crystal, space group, method, position of the lowest empty 4f level by r2SCAN+U [eV], position of the highest filled 4f level by r2SCAN+U [eV]
EuSeO4, I4_1/a, "r²SCAN+U, with Eu²⁺ and U = 5 eV", 13.6, 2.8